First-principles data

Crystal & Symmetry & Case & Method & Remark & Mean electron mass [electron masses] \\
\hline
monoclinic YInSi$_2$O$_7$ & C2 & - & LDA & - & 0.47 \\
rhombohedral K$_4$CdAsP & R3m & - & r2SCAN+rVV10 & - & 0.28 \\
PbAc2Br2 & R-3m & - & r2SCAN+rVV10 & - & 0.38 \\
rhombohedral Li$_2$PaNpO$_6$ & R-3 & - & r²SCAN & - & 13.00 \\
BaTiS3 & P3m1 & - & LAK & - & 1.22 \\
monoclinic KNaCuP & P2$_1$/m & - & r²SCAN & - & 0.29 \\
AlSBr & Pca21 & - & r2SCAN+rVV10 & - & 1.20 \\
Rb2AuI & R3m & - & mTASK & - & 0.90 \\
monoclinic Pb$_3$Ti$_2$SnO$_9$ & Cm & uniaxial strain ε = -1.5% along [001] & r²SCAN & doubtful & 1.44 \\
trigonal Li$_2$SrCaBi$_2$ & P-3m1 & - & r2SCAN+rVV10 & - & 0.39 \\
Ga3AlB3N7 & R3m & - & TASK & - & 0.41 \\
trigonal KNaZn$_2$Sb$_2$ & P-3m1 & - & GGA-PBEsol & - & 0.07 \\